Computed values

A random solid solution of Ba₀.₃₅Sr₀.₆₅MoO₄ in No. 88 was studied in HSE06, where its energy of the lowest conduction band near the k-point (0.38, 0.36, 1) above the valence-band top equals 5.55 eV.